Calculated properties

Li4TiIrO6 in C2 by r²SCAN shifted to the HSE06 gap -> calculated absorption edge offset above Eg 0.15 eV, absorption threshold for vertical transitions at α = 10 μm⁻¹ 1.96 eV, direct optical absorption coefficient α at λ = 589 nm 25 per μm, ideal solar cell efficiency η (thickness L = 0.5 μm, direct absorption) 17.8 %